r2SCAN, harmonic gives hexagonal KF in P6₃/mmc, hexagonal a ratio of the lowest phonon gap's upper edge to its lower (1 if there is no gap) by r2SCAN of 1, a zero-point energy by r2SCAN of 31.2 meV per atom and a vibrational entropy at 298 K by r2SCAN of 65.4 J/(mol K). In the lab, KF (Fm-3m) shows a standard entropy of 66.55 J/(mol K) (298 K).

r2SCAN, harmonic gives hexagonal Lu₂CBi in P6₃/mmc, hexagonal a ratio of the lowest phonon gap's upper edge to its lower (1 if there is no gap) by r2SCAN of 2.17, a zero-point energy by r2SCAN of 35.4 meV per atom and a vibrational entropy at 298 K by r2SCAN of 142.4 J/(mol K).

r2SCAN, harmonic predicts that zinc-blende ZnO has a ratio of the lowest phonon gap's upper edge to its lower (1 if there is no gap) by r2SCAN of 1.47, a zero-point energy by r2SCAN of 59.3 meV per atom and a vibrational entropy at 298 K by r2SCAN of 44.2 J/(mol K). In the lab, ZnO (P63mc) shows a standard entropy of 44 J/(mol K) (298 K).

r2SCAN, harmonic predicts that Ag2ZnPtO4 in P-31m has a ratio of the lowest phonon gap's upper edge to its lower (1 if there is no gap) by r2SCAN of 1, a zero-point energy by r2SCAN of 58.0 meV per atom and a vibrational entropy at 298 K by r2SCAN of 195.2 J/(mol K).

r2SCAN, harmonic gives orthorhombic Mn₄B₄H in Pmm2, orthorhombic a ratio of the lowest phonon gap's upper edge to its lower (1 if there is no gap) by r2SCAN of 1.32, a zero-point energy by r2SCAN of 92.9 meV per atom, a vibrational entropy at 298 K by r2SCAN of 118.8 J/(mol K) and a harmonic heat capacity per volume at 298 K by r2SCAN of 3.45 MJ/(m³·K).

r2SCAN, harmonic gives tetragonal Ta₅Ga₃ in I4/mcm, tetragonal a ratio of the lowest phonon gap's upper edge to its lower (1 if there is no gap) by r2SCAN of 1.09, a zero-point energy by r2SCAN of 30.3 meV per atom and a vibrational entropy at 298 K by r2SCAN of 271.2 J/(mol K).

r2SCAN, harmonic predicts that Nb15OsB16 in Cmm2 has a ratio of the lowest phonon gap's upper edge to its lower (1 if there is no gap) by r2SCAN of 1.48, a zero-point energy by r2SCAN of 72.7 meV per atom and a vibrational entropy at 298 K by r2SCAN of 518 J/(mol K).

r2SCAN, harmonic gives DyTm3O6 in Ia-3 a ratio of the lowest phonon gap's upper edge to its lower (1 if there is no gap) by r2SCAN of 1.2, a zero-point energy by r2SCAN of 58.3 meV per atom and a vibrational entropy at 298 K by r2SCAN of 219 J/(mol K).